GaP (dopant: Zn, doping density: 10^15.5/cm³, growth: 600 °C at anion share 0.7) was studied in VASP (PBEsol), where its log10 of the p-type carrier density in 1/cm³ equals 15.50, its base-10 logarithm of the equilibrium solubility in cm⁻³ equals 19.57 and its chemical-potential supersaturation equals -1.17 eV.
CuI (dopant: Li, doping density: 10^17.9/cm³, growth: 100 °C at anion share 0.8) was studied in HSE (33% exact exchange) defect energies in mass action, where its log10 of the p-type carrier density in 1/cm³ equals 19.86.
Within VASP (PBEsol with hybrid band edges), SnSe, doped with 10^19.77 cm⁻³ Na, grown at 520 °C with anion share 1 and 10^0 bar of hydrogen is found to have a log10 of the p-type carrier density in 1/cm³ of 19.78, a log10 of the compensating charge concentration in cm⁻³ of 15.75 and a chemical-potential supersaturation of -0.124 eV.
Within VASP (PBEsol), the 4H polytype of SiC containing 10^17 Al dopant atoms/cm³ after 1400 °C growth in a 10^−1 bar hydrogen ambient with anion share 0.5 followed by annealing at 1200 °C (remark: hydrogen from H2 or its compound with the anion, whichever gives it the lower chemical potential) is found to have a log10 of the p-type carrier density in 1/cm³ of 16.73 and a chemical-potential supersaturation of -1.30 eV.
Within our DFT code (r²SCAN), 4H-SiC, doped with 10^19 cm⁻³ Al, grown at 2200 °C with anion share 1 is found to have a log10 of the p-type carrier density in 1/cm³ of 18.25, an acceptor depth of 0.160 eV, a base-10 logarithm of the equilibrium solubility in cm⁻³ of 20.65 and a chemical-potential supersaturation of -1.45 eV.
ZnTe (dopant: Sb, doping density: 10^17.4/cm³, growth: 920 °C at anion share 0.65) was studied in VASP (PBEsol with hybrid band edges), where its log10 of the p-type carrier density in 1/cm³ equals 17.26, its log10 of the compensating charge concentration in cm⁻³ equals 15.01 and its chemical-potential supersaturation equals -0.170 eV.
SnS (dopant: Na, doping density: 10^18.33/cm³, growth: 360 °C at anion share 1) was studied in VASP (PBEsol), where its log10 of the p-type carrier density in 1/cm³ equals 19.24, its base-10 logarithm of the equilibrium solubility in cm⁻³ equals 20.23 and its chemical-potential supersaturation equals -0.413 eV.
WSe₂ (dopant: Nb, doping density: 10^17.5/cm³, growth: 1025 °C at anion share 0.7) was studied in VASP (PBEsol with hybrid band edges), where its log10 of the p-type carrier density in 1/cm³ equals 17.05, its base-10 logarithm of the equilibrium solubility in cm⁻³ equals 20.80 and its chemical-potential supersaturation equals -1.48 eV.
Ga-doped Si with a doping level of 10^19.9 cm⁻³ and a growth temperature of 900 °C was studied in VASP (PBEsol), where its log10 of the p-type carrier density in 1/cm³ equals 19.90, its base-10 logarithm of the equilibrium solubility in cm⁻³ equals 19.88 and its chemical-potential supersaturation equals 0.00742 eV.
GaAs (dopant: Ge, doping density: 10^17.7/cm³, growth: 900 °C at anion share 0) was studied in HSE (33% exact exchange) defect energies in mass action, where its log10 of the p-type carrier density in 1/cm³ equals 17.54, its log10 of the compensating charge concentration in cm⁻³ equals 13.45, its base-10 logarithm of the equilibrium solubility in cm⁻³ equals 19.94 and its chemical-potential supersaturation equals -0.931 eV.
Within our DFT code (r²SCAN), Be-doped (10^17.5 cm⁻³) GaP alloyed with 33% GaAs and grown at 900 °C with an anion share of 0.4 is found to have a log10 of the p-type carrier density in 1/cm³ of 17.45, a base-10 logarithm of the equilibrium solubility in cm⁻³ of 20.28 and a chemical-potential supersaturation of -1.19 eV.
Within HSE (33% exact exchange) defect energies in mass action, ZnTe:P,S ([P] = 10^19.1 cm⁻³, [S] = 10^20.7 cm⁻³) grown at 1000 °C with anion share 0.5 is found to have a log10 of the p-type carrier density in 1/cm³ of 19.10, a log10 of the compensating charge concentration in cm⁻³ of 15.55 and a chemical-potential supersaturation of -0.101 eV.
GaSb (dopant: Zn, doping density: 10^19.6/cm³, growth: 600 °C at anion share 0.5) was studied in VASP (PBEsol with hybrid band edges), where its log10 of the p-type carrier density in 1/cm³ equals 19.60, its acceptor depth equals 0.0107 eV, its log10 of the compensating charge concentration in cm⁻³ equals 15.84 and its chemical-potential supersaturation equals -0.296 eV.